compound  symmetry  case  functional  electron band mass [m0]
C15H10O6Zn  P2/c  -  r²SCAN+rVV10  15.00
LaNbO4  Cmc2_1  -  DFT (r2SCAN)  1.70
MgPb2SSe2  Cmc2_1  -  AM05  0.18
K3TaS4  Pnma  -  r²SCAN+rVV10  2.60
CaInAlSe4  I-4  (100) biaxial strain, ε = -2%  DFT (LDA)  0.27
NdCdCr2O8  I-4m2  -  r²SCAN+U  1.80
Cs2BaP4O12  I-4  -  DFT (r2SCAN)  0.54
C18H12Cl3OP  P-1  -  r²SCAN+rVV10  7.10
RbHgNpTe3  Cmcm  -  r²SCAN+rVV10  0.31
Bi3AuO6  Cmc2_1  -  DFT (r2SCAN)  0.98
CuAuAl2S4  I-4  -  DFT (r2SCAN)  0.22
Sr2CaCl6  P4_2/mnm  -  r²SCAN+rVV10  0.49
Tm2NpN4  Pbam  -  DFT (r2SCAN)  1.30
GeBi2Se4  R-3m  -  LDA (VWN)  0.15
CaCu2F9  P321  -  DFT (r2SCAN)  29.00
C30H24N4  P-1  -  r²SCAN+rVV10  17.00